DFT results

Calculations on Al and Fe on each other's sites in Fe5Al6 (Immm) (charge: 0) with r2SCAN yield a site-exchange energy for two neighboring atoms of 0.77 eV.